When Y6BiP2S3 (C2/m) is calculated with r2SCAN, the ħω_p (intraband, unscreened) is 3.59 eV, the minimum unscreened plasma energy over polarizations is 2.73 eV, the energy of the lowest-lying plasmon is 16.79 eV, the fraction of incident sunlight absorbed by an opaque specimen is 56 %, the daylight transmission at 10 nm thickness is 63 % and the width of the energy range where the principal components of Re ε differ in sign is 0.00 eV.
We ran r2SCAN on Y<sub>2</sub>Pd<sub>4</sub>CuAs<sub>3</sub> (P-4m2, no. 115) and found that its ħω_p (intraband, unscreened) is 3.70 eV, its minimum unscreened plasma energy over polarizations is 2.91 eV, its energy of the lowest-lying plasmon is 14.27 eV, its plasmonic figure of merit −ε′/ε″ at 633 nm is 0.08, its fraction of incident sunlight absorbed by an opaque specimen is 46 % and its daylight transmission at 10 nm thickness is 34 %.
We ran r2SCAN+rVV10 on BaLa<sub>3</sub>Se<sub>4</sub> (P6<sub>3</sub>/mmc, no. 194) and found that its ħω_p (intraband, unscreened) is 3.55 eV, its minimum unscreened plasma energy over polarizations is 2.79 eV, its energy of the lowest-lying plasmon is 11.55 eV, its fraction of incident sunlight absorbed by an opaque specimen is 53 %, its daylight transmission at 10 nm thickness is 75 % and its width of the energy range where the principal components of Re ε differ in sign is 0.00 eV.
When ordered CaGe<sub>0.5</sub>Si<sub>0.5</sub> (P2<sub>1</sub>/m, no. 11) is calculated with r2SCAN, the ħω_p (intraband, unscreened) is 2.81 eV, the minimum unscreened plasma energy over polarizations is 2.01 eV, the energy of the lowest-lying plasmon is 13.11 eV, the fraction of incident sunlight absorbed by an opaque specimen is 62 %, the daylight transmission at 10 nm thickness is 32 % and the width of the energy range where the principal components of Re ε differ in sign is 0.04 eV.
We ran r2SCAN on ordered Hf<sub>2</sub>BiSb<sub>0.5</sub>As<sub>0.5</sub> (P-3m1, no. 164) and found that its ħω_p (intraband, unscreened) is 2.36 eV, its minimum unscreened plasma energy over polarizations is 1.97 eV, its energy of the lowest-lying plasmon is 17.74 eV, its fraction of incident sunlight absorbed by an opaque specimen is 48 %, its daylight transmission at 10 nm thickness is 29 % and its width of the energy range where the principal components of Re ε differ in sign is 0.00 eV.
When BaPtAs (P-6m2) is calculated with r2SCAN+rVV10, the ħω_p (intraband, unscreened) is 4.44 eV, the minimum unscreened plasma energy over polarizations is 1.38 eV, the energy of the lowest-lying plasmon is 12.07 eV, the onset of interband transitions is 0.58 eV, the plasmonic figure of merit −ε′/ε″ at 633 nm is 0.72 and the fraction of incident sunlight absorbed by an opaque specimen is 51 %.
When full-Heusler Co<sub>2</sub>CrGa is calculated with r2SCAN, the ħω_p (intraband, unscreened) is 2.97 eV, the energy of the lowest-lying plasmon is 16.62 eV, the fraction of incident sunlight absorbed by an opaque specimen is 44 %, the daylight transmission at 10 nm thickness is 13 % and the interband ε<sub>2</sub> averaged over 800–2500 nm is 31.
When Sc<sub>3</sub>RuZn<sub>2</sub> (Cmmm, no. 65) is calculated with r2SCAN, the ħω_p (intraband, unscreened) is 3.64 eV, the minimum unscreened plasma energy over polarizations is 2.70 eV, the energy of the lowest-lying plasmon is 13.36 eV, the fraction of incident sunlight absorbed by an opaque specimen is 46 %, the daylight transmission at 10 nm thickness is 25 % and the width of the energy range where the principal components of Re ε differ in sign is 0.00 eV.
We ran r2SCAN on VFePt<sub>2</sub> (P4/mmm, no. 123) and found that its ħω_p (intraband, unscreened) is 4.79 eV, its minimum unscreened plasma energy over polarizations is 2.67 eV, its plasmonic figure of merit −ε′/ε″ at 633 nm is 0.01, its fraction of incident sunlight absorbed by an opaque specimen is 36 %, its daylight transmission at 10 nm thickness is 13 % and its width of the energy range where the principal components of Re ε differ in sign is 0.00 eV.
We ran r2SCAN on LaAu<sub>3</sub>Al<sub>2</sub> (Cmmm, no. 65) and found that its ħω_p (intraband, unscreened) is 5.61 eV, its minimum unscreened plasma energy over polarizations is 5.12 eV, its energy of the lowest-lying plasmon is 12.30 eV, its plasmonic figure of merit −ε′/ε″ at 633 nm is 0.07, its fraction of incident sunlight absorbed by an opaque specimen is 38 % and its daylight transmission at 10 nm thickness is 26 %.
We ran r2SCAN on Cu<sub>2</sub>AuIn<sub>4</sub> (R-3m, no. 166) and found that its ħω_p (intraband, unscreened) is 7.66 eV, its minimum unscreened plasma energy over polarizations is 6.93 eV, its energy of the lowest-lying plasmon is 11.05 eV, its plasmonic figure of merit −ε′/ε″ at 633 nm is 1.0, its fraction of incident sunlight absorbed by an opaque specimen is 19 % and its daylight transmission at 10 nm thickness is 17 %.
We ran r2SCAN on CaYPtCu (Amm2, no. 38) and found that its ħω_p (intraband, unscreened) is 4.00 eV, its minimum unscreened plasma energy over polarizations is 3.28 eV, its energy of the lowest-lying plasmon is 11.31 eV, its plasmonic figure of merit −ε′/ε″ at 633 nm is 0.43, its fraction of incident sunlight absorbed by an opaque specimen is 41 % and its daylight transmission at 10 nm thickness is 35 %.
We ran r2SCAN on Ba<sub>2</sub>Pd<sub>4</sub>InSn (P-3m1, no. 164) and found that its ħω_p (intraband, unscreened) is 4.76 eV, its minimum unscreened plasma energy over polarizations is 1.05 eV, its energy of the lowest-lying plasmon is 9.16 eV, its plasmonic figure of merit −ε′/ε″ at 633 nm is 0.25, its fraction of incident sunlight absorbed by an opaque specimen is 41 % and its daylight transmission at 10 nm thickness is 47 %.
We ran r2SCAN on ZrPd2Bi (P4/mmm) and found that its ħω_p (intraband, unscreened) is 4.88 eV, its minimum unscreened plasma energy over polarizations is 3.28 eV, its energy of the lowest-lying plasmon is 12.44 eV, its fraction of incident sunlight absorbed by an opaque specimen is 44 %, its daylight transmission at 10 nm thickness is 24 % and its width of the energy range where the principal components of Re ε differ in sign is 0.09 eV.
We ran r2SCAN on Li5Si2As4 (C2/m) and found that its ħω_p (intraband, unscreened) is 2.91 eV, its minimum unscreened plasma energy over polarizations is 0.15 eV, its energy of the lowest-lying plasmon is 1.65 eV, its onset of interband transitions is 0.77 eV, its transparency window width above the plasmon energy is 0.10 eV and its fraction of incident sunlight absorbed by an opaque specimen is 65 %.
When BaAcAg<sub>4</sub> (P6/mmm, no. 191) is calculated with r2SCAN, the ħω_p (intraband, unscreened) is 3.97 eV, the minimum unscreened plasma energy over polarizations is 2.41 eV, the energy of the lowest-lying plasmon is 7.78 eV, the plasmonic figure of merit −ε′/ε″ at 633 nm is 0.90, the fraction of incident sunlight absorbed by an opaque specimen is 35 % and the daylight transmission at 10 nm thickness is 42 %.
When BaPrMn2O6 (P4/mmm) is calculated with r2SCAN+U, the ħω_p (intraband, unscreened) is 3.53 eV, the energy of the lowest-lying plasmon is 20.29 eV, the fraction of incident sunlight absorbed by an opaque specimen is 69 %, the daylight transmission at 10 nm thickness is 78 %, the width of the energy range where the principal components of Re ε differ in sign is 0.00 eV and the interband ε<sub>2</sub> averaged over 800–2500 nm is 2.9.
When LaAg<sub>2</sub>In (P6<sub>3</sub>/mmc, no. 194) is calculated with r2SCAN, the ħω_p (intraband, unscreened) is 4.03 eV, the minimum unscreened plasma energy over polarizations is 3.36 eV, the energy of the lowest-lying plasmon is 11.00 eV, the plasmonic figure of merit −ε′/ε″ at 633 nm is 0.27, the fraction of incident sunlight absorbed by an opaque specimen is 41 % and the daylight transmission at 10 nm thickness is 36 %.
We ran r2SCAN on YRuBN (P4/nmm, no. 129) and found that its ħω_p (intraband, unscreened) is 4.81 eV, its minimum unscreened plasma energy over polarizations is 2.12 eV, its energy of the lowest-lying plasmon is 16.93 eV, its fraction of incident sunlight absorbed by an opaque specimen is 43 %, its daylight transmission at 10 nm thickness is 43 % and its width of the energy range where the principal components of Re ε differ in sign is 0.69 eV.
When Ru5Ir (Cm) is calculated with r2SCAN, the ħω_p (intraband, unscreened) is 8.14 eV, the minimum unscreened plasma energy over polarizations is 7.60 eV, the energy of the lowest-lying plasmon is 10.20 eV, the fraction of incident sunlight absorbed by an opaque specimen is 28 %, the daylight transmission at 10 nm thickness is 6 % and the width of the energy range where the principal components of Re ε differ in sign is 0.00 eV.
We ran r2SCAN on Ti<sub>3</sub>MnRu<sub>2</sub> (P4/mmm, no. 123) and found that its ħω_p (intraband, unscreened) is 3.39 eV, its minimum unscreened plasma energy over polarizations is 1.79 eV, its energy of the lowest-lying plasmon is 10.61 eV, its fraction of incident sunlight absorbed by an opaque specimen is 42 %, its daylight transmission at 10 nm thickness is 16 % and its width of the energy range where the principal components of Re ε differ in sign is 0.00 eV.
We ran r2SCAN on MnNiGa<sub>2</sub> (P4/mmm, no. 123) and found that its ħω_p (intraband, unscreened) is 5.75 eV, its minimum unscreened plasma energy over polarizations is 5.26 eV, its energy of the lowest-lying plasmon is 16.59 eV, its fraction of incident sunlight absorbed by an opaque specimen is 43 %, its daylight transmission at 10 nm thickness is 28 % and its width of the energy range where the principal components of Re ε differ in sign is 0.00 eV.
We ran r2SCAN+U on KCr<sub>2</sub>O<sub>4</sub> (P2/m, no. 10) and found that its ħω_p (intraband, unscreened) is 1.38 eV, its minimum unscreened plasma energy over polarizations is 0.21 eV, its energy of the lowest-lying plasmon is 1.07 eV, its transparency window width above the plasmon energy is 0.00 eV, its fraction of incident sunlight absorbed by an opaque specimen is 85 % and its daylight transmission at 10 nm thickness is 95 %.
When ScCoNiZn (F-43m, no. 216) is calculated with r2SCAN, the ħω_p (intraband, unscreened) is 3.74 eV, the energy of the lowest-lying plasmon is 14.42 eV, the plasmonic figure of merit −ε′/ε″ at 633 nm is 0.20, the fraction of incident sunlight absorbed by an opaque specimen is 41 %, the daylight transmission at 10 nm thickness is 24 % and the interband ε<sub>2</sub> averaged over 800–2500 nm is 37.
We ran r2SCAN on La<sub>2</sub>PtIn<sub>3</sub> (P6<sub>3</sub>/mmc, no. 194) and found that its ħω_p (intraband, unscreened) is 3.38 eV, its minimum unscreened plasma energy over polarizations is 3.06 eV, its energy of the lowest-lying plasmon is 11.66 eV, its plasmonic figure of merit −ε′/ε″ at 633 nm is 0.00, its fraction of incident sunlight absorbed by an opaque specimen is 41 % and its daylight transmission at 10 nm thickness is 21 %.
We ran r2SCAN on Ca<sub>5</sub>Ag<sub>4</sub>Ga (P4/mmm, no. 123) and found that its ħω_p (intraband, unscreened) is 5.47 eV, its minimum unscreened plasma energy over polarizations is 4.59 eV, its energy of the lowest-lying plasmon is 10.42 eV, its plasmonic figure of merit −ε′/ε″ at 633 nm is 1.1, its fraction of incident sunlight absorbed by an opaque specimen is 29 % and its daylight transmission at 10 nm thickness is 50 %.
When Rh<sub>2</sub>HfAl (P4/mmm, no. 123) is calculated with r2SCAN, the ħω_p (intraband, unscreened) is 4.68 eV, the minimum unscreened plasma energy over polarizations is 2.33 eV, the energy of the lowest-lying plasmon is 16.99 eV, the plasmonic figure of merit −ε′/ε″ at 633 nm is 0.03, the fraction of incident sunlight absorbed by an opaque specimen is 48 % and the daylight transmission at 10 nm thickness is 37 %.
When SrPdSn (P2<sub>1</sub>/c, no. 14) is calculated with r2SCAN, the ħω_p (intraband, unscreened) is 2.52 eV, the minimum unscreened plasma energy over polarizations is 1.79 eV, the energy of the lowest-lying plasmon is 11.66 eV, the plasmonic figure of merit −ε′/ε″ at 633 nm is 0.27, the fraction of incident sunlight absorbed by an opaque specimen is 46 % and the daylight transmission at 10 nm thickness is 34 %.
We ran r2SCAN+rVV10 on Tl2PtI5 (Fmmm) and found that its ħω_p (intraband, unscreened) is 2.27 eV, its minimum unscreened plasma energy over polarizations is 0.06 eV, its energy of the lowest-lying plasmon is 1.44 eV, its onset of interband transitions is 1.34 eV, its transparency window width above the plasmon energy is 0.00 eV and its fraction of incident sunlight absorbed by an opaque specimen is 72 %.
When NiCu<sub>2</sub>P (R3m, no. 160) is calculated with r2SCAN, the ħω_p (intraband, unscreened) is 5.25 eV, the minimum unscreened plasma energy over polarizations is 2.87 eV, the energy of the lowest-lying plasmon is 18.35 eV, the fraction of incident sunlight absorbed by an opaque specimen is 43 %, the daylight transmission at 10 nm thickness is 30 % and the width of the energy range where the principal components of Re ε differ in sign is 0.00 eV.
We ran r2SCAN+rVV10 on Y<sub>4</sub>SiSbSe<sub>2</sub> (P2/m, no. 10) and found that its ħω_p (intraband, unscreened) is 3.70 eV, its minimum unscreened plasma energy over polarizations is 3.61 eV, its energy of the lowest-lying plasmon is 0.96 eV, its transparency window width above the plasmon energy is 0.00 eV, its fraction of incident sunlight absorbed by an opaque specimen is 62 % and its daylight transmission at 10 nm thickness is 43 %.
When Ba<sub>4</sub>Cu<sub>3</sub>Al (Pmm2, no. 25) is calculated with r2SCAN, the ħω_p (intraband, unscreened) is 2.41 eV, the minimum unscreened plasma energy over polarizations is 1.80 eV, the energy of the lowest-lying plasmon is 8.05 eV, the plasmonic figure of merit −ε′/ε″ at 633 nm is 0.11, the fraction of incident sunlight absorbed by an opaque specimen is 46 % and the daylight transmission at 10 nm thickness is 35 %.